| Formula | Space group | System | measured | Theory | Remark | Result |
|---|---|---|---|---|---|---|
| tetragonal Zn₂PBr | I4̄2d, #122 | - | - | PBEsol+D3(BJ) | doubtful | directional harmonic mean hole mass ⟨1/m_h*⟩⁻¹ 0.648 m_e |
| orthorhombic Y₂CoGe₆ | Amm2, #38 | - | - | r2SCAN | - | DOS(E_F) 0.43 per eV per atom |
| tetragonal WRuCo₂ | I4̄m2, #119 | - | - | revTPSS | - | DOS near E_F (about ±0.2 eV) 0.959 states/eV per atom; mean Fermi velocity ⟨v_F⟩ 3.203 10⁵ m/s; spin polarization near the Fermi level -17.56 %; largest atomic spin magnetic moment 1.202 Bohr magnetons |
| tetragonal Ni₁₃CoIr₂ | P4/mmm, #123 | - | - | LDA | - | theoretical bandgap energy 0.00 eV |
| orthorhombic BaPd₂Sn | Pmmn, #59 | - | - | r2SCAN | - | K_0 53 GPa |
| LiSrRhH6 | F-43m | - | - | HSE06 | - | theoretical bandgap energy 4.28 eV |
| InGaPBi | P3m1 | on the lattice of InGaPSb | - | WC | - | lowest optical phonon frequency at Γ (imaginary shown as negative) 26.19 cm^-1 |
| monoclinic YAg₂BiS₄ | P2/m, #10 | - | - | r²SCAN shifted to the HSE06 gap + SOC | - | index of refraction at 589 nm along a principal axis tilted 6° from a 4.21; principal refractive index at 589 nm (axis nearly normal to the ab plane) 4.81; n_b(589 nm) 4.84 |
| orthorhombic Fe₅RuIr₆ | Immm, #71 | - | - | r2SCAN | - | Fe 3d PDOS per atom integrated over occupied states 6.5; centre of gravity of the occupied Fe 3d states with respect to the Fermi energy -3.51 eV; Ru 4d PDOS per atom integrated over occupied states 7.2; centre of gravity of the occupied Ru 4d states with respect to the Fermi energy -3.50 eV; Ir 5d PDOS per atom integrated over occupied states 8.0; centre of gravity of the occupied Ir 5d states with respect to the Fermi energy -3.40 eV |
| monoclinic Ag₂Mn₂GeS₆ | C2/m, #12 | - | - | r2SCAN | - | energy above the hull (EAH) 61 meV/atom; atomisation energy per atom 3.60 eV atom⁻¹; volumetric mass density 4.57 g cm⁻³ |
| FePt2Ni | P4/mmm | +0.5% biaxial strain in the (001) plane | - | PBEsol | - | total magnetic moment per atom 1.17 μB per atom |
| orthorhombic CaTiO₃ | Pnma, #62 | - | thermal conductivity 0.0439 W/(cm K) (335.2 K) | Boltzmann equation in the hybrid HSE06 | - | fractional contribution of the wave-like channel to κ_ph at T = 300 K (BTE, HSE06 force constants) 47.00 %; HSE06 Boltzmann-transport lattice thermal conductivity anisotropy (highest/lowest direction) at 300 K 1.11; lowest principal lattice thermal conductivity (LTC) at 300 K from an HSE06 phonon BTE calculation 2.89 W/mK; mean frequency-normalised phonon linewidth at 300 K from HSE06 Boltzmann transport 7.40 %; average lattice thermal conductivity at 300 K (HSE06) 3.01 W/mK |
| monoclinic K₄GeO₃(NH₂)₂ | P2₁/c, #14 | - | - | HSE06 | - | theoretical bandgap energy 4.03 eV |
| Pd3AuAl2 | P21/m | - | - | r2SCAN | - | ε″ (interband, 0.5 eV) 66; ε″ (interband, 0.75 eV) 48; ε″ (interband, 1 eV) 53; ε″ (interband, 1.25 eV) 39; ε″ (interband, 1.5 eV) 27; ε″ (interband, 2 eV) 12 |
| BeGa2O4 | I-42d | - | - | HSEsol | - | theoretical direct band gap 4.83 eV; volumetric mass density 5.13 g cm⁻³; E_compound − E_competing phases 46 meV/atom |
| monoclinic Ag₂TeS₃ | Cc, #9 | antisite Ag on the Te sublattice (AgTe) | - | HSE06 | - | (2+/+) thermodynamic transition level below the conduction band edge 2.04 eV; donor ionization energy (+/0) 1.90 eV; acceptor ionization energy (0/-) 1.04 eV; (0/-) thermodynamic transition level below the conduction band edge 1.23 eV |
| film of Ta(110) on Mg₂GeO₄(110) | - | - | - | r²SCAN+rVV10 with HSE06 band edges | this method failed a lab check: a barrier's change between two metals on one substrate | electron Schottky barrier 1.15 eV; hole Schottky barrier 4.10 eV |
| trigonal Sn₂NbS₃Se₃ | P3m1, #156 | under an applied pressure of 2 GPa | - | r²SCAN+D3(BJ) | - | theoretical bandgap energy 0.00 eV |
| rhombohedral Al₂O₃ | R3̄, #148 | - | Al2O3 (corundum, R-3c): band gap 9.1 eV (300 K, normal-incidence specular reflectance) | r2SCAN | - | theoretical direct band gap 6.91 eV |
| monoclinic C₄H₅LiO₂ | C2/c, #15 | - | - | r²SCAN+rVV10 shifted to the HSE06 gap | - | index of refraction at 589 nm along a principal axis tilted 27° from a 1.50; n_b(589 nm) 1.65; refractive index at 589 nm at 41° to the c axis 1.84 |
| MgPSe₃/WSi₂N₄ van der Waals heterostructure | - | - | - | r²SCAN+rVV10 with HSE06 band edges | this method failed a lab check: barrier for holes | valence-band edge of WSi₂N₄ above that of MgPSe₃ 0.883 eV |
| Cu2Si | Cmmm | - | - | r2SCAN | - | d_NN(Cu–Cu) 2.52 Å; nearest-neighbour bond length d(Cu–Si) 2.53 Å |
| trigonal Ba₆PtRu₂O₁₂Cl₂ | P3̄m1, #164 | - | - | HSE06 | - | theoretical bandgap energy 2.64 eV |
| orthorhombic CsTmSiS₄ | P2₁2₁2₁, #19 | - | CsTmSiS4 (orthorhombic): density 4.12 g/cm³ (from X-ray cell) | r²SCAN+rVV10 | 4f levels left out | energy above the hull (EAH) 0.0 meV/atom; volumetric mass density 4.20 g cm⁻³ |
| tetragonal BaZnIn₂Al | I4̄m2, #119 | - | - | r2SCAN | - | In 5p PDOS per atom integrated over occupied states 2.8; centre of gravity of the occupied In 5p states with respect to the Fermi energy -2.39 eV; Al 3p PDOS per atom integrated over occupied states 2.4; centre of gravity of the occupied Al 3p states with respect to the Fermi energy -2.97 eV |
| cubic MgCo₂O₄ | Fd3̄m, #227 | temperature: 300 | - | r2SCAN | - | κ_L along c at 300 K (r2SCAN-BTE) 64.28 W/mK |
| BaMn2SbAs | I4mm | - | - | HSE06 | not the ground state; doubtful: it relaxed to a cell whose proportions differ from the given one's by over 8% | theoretical bandgap energy 0.00 eV |
| tetragonal RuPdSi | P4/nmm, #129 | at the lattice parameters of CoPdSi | - | r2SCAN | - | R(589 nm) 53.61 %; real part of the complex refractive index at 589 nm 2.334; extinction coefficient κ (λ = 589 nm) 3.002; real part of the complex refractive index at 193 nm 1.686; extinction coefficient κ (λ = 193 nm) 1.929 |
| Ba2Sr13 | P-1 | - | - | r2SCAN | - | atomisation energy per atom 1.81 eV atom⁻¹; volumetric mass density 2.76 g cm⁻³ |
| C6H14O9 | C2/c | - | - | r²SCAN+rVV10 shifted to the HSE06 gap | - | long-wavelength index of refraction 1.58; electronic dielectric constant 2.51; real part of the complex refractive index at 589 nm 1.59; optical anisotropy Δn in the long-wavelength limit 0.050; birefringence Δn at 589 nm 0.053; Abbe number (ν_d) 76 |
| triclinic CsPuGeS₄ | P1̄, #2 | - | - | r²SCAN+rVV10 | - | total magnetic moment per atom 0.71 μB per atom |
| monoclinic LiLa₂PtO₆ | P2₁/c, #14 | - | - | r2SCAN | - | atomic volume 12.4 Å³/atom |